First-principles data

[PBEsol] Pb4SSe2Te (Cmme) (remark: doubtful): extinction coefficient k at 589 nm = 3.729
[PBEsol] V2Cu5Pd (P-4m2, No. 115) (remark: doubtful): extinction coefficient k at 589 nm = 2.981